Computed values

Calculations on La₅MgAg₄ [#123] with r2SCAN meta-GGA yield a spin polarization of the density of states at the Fermi level of 0.0 %.